DFT results

Ca2Mg(PO4)2·2H2O (space group P-1), V on Mg's site; r²SCAN with HSE06 band edges; unpaired electron count at charge +3: 0.00; unpaired electron count at charge +2: 1; unpaired electron count at charge +1: 2; unpaired electron count at charge 0: 3
LaHPo (space group P-6m2, No. 187), La interstitial; r²SCAN with HSE06 band edges (remark: further charges may be stable); unpaired electron count at charge +3: 0.00; unpaired electron count at charge +2: 1
Cd2SeS (space group P-4m2, No. 115), Se interstitial; r²SCAN+rVV10 with HSE06 band edges; unpaired electron count at charge +2: 0.00; unpaired electron count at charge +1: 1; unpaired electron count at charge 0: 0.00
AgMg2AlTe4 (space group I-42m, No. 121), Te vacancy defect; r²SCAN+rVV10 with HSE06 band edges; unpaired electron count at charge +2: 0.00; unpaired electron count at charge 0: 0.00; unpaired electron count at charge -1: 1; unpaired electron count at charge -2: 0.00